With r2SCAN+U, we obtain for Gd2W2O7 (space group I41/a, no. 88) a phonon entropy at 50 K of 21 J/(mol K), a phonon entropy at 100 K of 68 J/(mol K), a phonon entropy at 200 K of 164 J/(mol K), a phonon entropy at 298 K of 243 J/(mol K), a phonon entropy at 600 K of 411 J/(mol K) and a phonon entropy at 1000 K of 546 J/(mol K).

Calculations on CsCl-type CsAu (space group Pm-3m, no. 221) with r2SCAN meta-GGA yield a phonon entropy at 50 K of 45.0 J/(mol K), a phonon entropy at 100 K of 77.0 J/(mol K), a phonon entropy at 200 K of 110.8 J/(mol K), a phonon entropy at 298 K of 130.6 J/(mol K), a phonon entropy at 600 K of 165.4 J/(mol K) and a phonon entropy at 1000 K of 191.0 J/(mol K).